Crystal, Space group, Case, Functional, Result
Ni12AlB5, No. 71, -, r2SCAN, energy of formation -0.29 eV per atom
La8CoMn7O24, No. 221, -, r2SCAN+U, nearest neighbours (Co–O) 1.93 Å; nearest neighbours (Mn–O) 1.94 Å; nearest neighbours (La–O) 2.72 Å
SrTiSi3O9, No. 188, 300 K, r2SCAN, cubic forces at classical thermal displacements percent of harmonic 13; four phonon percent of heat carrying phonons scattering 8; tunnelling percent of conductivity 19
NdBO3, P-1, -, r2SCAN, elastic constant (C11) 242 GPa; elastic constant (C12) 88.1 GPa; elastic constant (C13) 67.1 GPa; elastic constant (C22) 238 GPa; elastic constant (C23) 48.3 GPa; elastic constant (C33) 218 GPa
Li2CaSn, Fm-3m, -, r2SCAN, "electrons per atom (filled shells, Sn 5s) 1.6; band centre from the Fermi level (filled shells, Sn 5s) -7.77 eV; electrons per atom (filled shells, Sn 5p) 4.4; band centre from the Fermi level (filled shells, Sn 5p) -2.34 eV"
La3Mg2Ge4, No. 12, -, r2SCAN, interband ε2 (0.5 eV) 20; interband ε2 (0.75 eV) 24; interband ε2 (1 eV) 22; interband ε2 (1.25 eV) 23; interband ε2 (1.5 eV) 21; interband ε2 (2 eV) 20
Rb2YBiS4, No. 10, -, r2SCAN+rVV10, "electrons per atom (filled shells, Rb 4p) 6.0; band centre from the valence band top (filled shells, Rb 4p) -10.47 eV; electrons per atom (filled shells, Y 4d) 1.7; electrons per atom (filled shells, Bi 6s) 2.0; band centre from the valence band top (filled shells, Bi 6s) -9.52 eV; electrons per atom (filled shells, Bi 6p) 2.1"
Ca3Pd2Si2, Pbcm, -, r2SCAN, field gradient Vzz (Pd) 16.0 ×10²¹ V/m²; field gradient's asymmetry (Pd) 0.44; quadrupole coupling size (Pd) 255 MHz; highest NQR line (Pd) 74.0 MHz